{"compound": "cubic HfOS", "space_group": "P213", "system": "vacancy on the Hf sublattice", "method": "r²SCAN with HSE06 band edges", "remark": "further charges may be stable", "zero-phonon line for electron capture in charge state -3 [eV]": 2.07, "reorganisation energy λ for electron capture by a centre of charge -3 [eV]": 0.62, "mean energy of the phonons coupled to electron capture by a center of charge -3 [meV]": 38, "HR factor S, lower limit (e⁻ capture, charge state -3)": 16.3, "classical energy barrier to non-radiative electron capture by the defect in charge state -3 [eV]": 0.85, "PL peak position for radiative electron capture by the -3 charge state [eV]": 1.45}
{"compound": "trigonal InSiTe3", "space_group": "P-31m", "system": "Sb dopant on a Te site", "method": "r²SCAN+rVV10 with HSE06 band edges", "zero-phonon line for electron capture in charge state 0 [eV]": 0.64, "reorganisation energy λ for electron capture by a centre of charge 0 [eV]": 0.15, "mean energy of the phonons coupled to electron capture by a center of charge 0 [meV]": 19, "HR factor S, lower limit (e⁻ capture, charge state 0)": 8.2, "classical energy barrier to non-radiative electron capture by the defect in charge state 0 [eV]": 0.39, "PL peak position for radiative electron capture by the 0 charge state [eV]": 0.49}
{"compound": "ZnY2Se4 spinel", "system": "Se antisite on the Zn site", "method": "r²SCAN+rVV10 with HSE06 band edges", "remark": "further charges may be stable", "zero-phonon line for electron capture in charge state +1 [eV]": 0.77, "reorganisation energy λ for electron capture by a centre of charge +1 [eV]": 0.41, "mean energy of the phonons coupled to electron capture by a center of charge +1 [meV]": 20, "HR factor S, lower limit (e⁻ capture, charge state +1)": 20.8, "classical energy barrier to non-radiative electron capture by the defect in charge state +1 [eV]": 0.08, "PL peak position for radiative electron capture by the +1 charge state [eV]": 0.36}
{"compound": "wurtzite BeO", "space_group": "P63mc", "system": "C on O's site", "method": "r²SCAN with HSE06 band edges", "ZPL (h⁺ capture at q = -2) [eV]": 5.15, "dFC (hole capture, initial charge state -2) [eV]": 1.36, "mean phonon energy ħω for hole capture at q = -2 [meV]": 117, "HR factor S, lower limit (h⁺ capture, charge state -2)": 11.6, "classical hole capture barrier (q = -2) [eV]": 2.65, "Eem (radiative h⁺ capture, initial charge -2) [eV]": 3.79}
{"compound": "cubic Zn3Ca3Te2O12", "space_group": "Ia-3d", "system": "Te antisite on the Zn site", "method": "r²SCAN with HSE06 band edges", "remark": "further charges may be stable", "ZPL (h⁺ capture at q = +1) [eV]": 2.96, "dFC (hole capture, initial charge state +1) [eV]": 1.25, "mean phonon energy ħω for hole capture at q = +1 [meV]": 57, "HR factor S, lower limit (h⁺ capture, charge state +1)": 21.8, "classical hole capture barrier (q = +1) [eV]": 0.59, "Eem (radiative h⁺ capture, initial charge +1) [eV]": 1.71}
{"compound": "triclinic Ca5Ge3O11", "space_group": "P-1", "system": "vacancy on the Ca sublattice, Wyckoff 2i, at 0.0 0.03 0.24 in direct coordinates", "method": "r²SCAN with HSE06 band edges", "zero-phonon line for electron capture in charge state -1 [eV]": 3.18, "reorganisation energy λ for electron capture by a centre of charge -1 [eV]": 1.41, "mean energy of the phonons coupled to electron capture by a center of charge -1 [meV]": 53, "HR factor S, lower limit (e⁻ capture, charge state -1)": 26.6, "classical energy barrier to non-radiative electron capture by the defect in charge state -1 [eV]": 0.56, "PL peak position for radiative electron capture by the -1 charge state [eV]": 1.77}
{"compound": "triclinic UBa2Na2O2S4", "space_group": "P-1", "system": "K dopant on a Ba site", "method": "r²SCAN with HSE06 band edges", "remark": "further charges may be stable", "zero-phonon line for electron capture in charge state 0 [eV]": 1.84, "reorganisation energy λ for electron capture by a centre of charge 0 [eV]": 0.67, "mean energy of the phonons coupled to electron capture by a center of charge 0 [meV]": 29, "HR factor S, lower limit (e⁻ capture, charge state 0)": 23.4, "classical energy barrier to non-radiative electron capture by the defect in charge state 0 [eV]": 0.50, "PL peak position for radiative electron capture by the 0 charge state [eV]": 1.17}
{"compound": "tetragonal CdMgSi2As4", "space_group": "I-4", "system": "O dopant on an As site", "method": "r²SCAN with HSE06 band edges", "zero-phonon line for electron capture in charge state 0 [eV]": 0.94, "reorganisation energy λ for electron capture by a centre of charge 0 [eV]": 0.61, "mean energy of the phonons coupled to electron capture by a center of charge 0 [meV]": 26, "classical energy barrier to non-radiative electron capture by the defect in charge state 0 [eV]": 0.04}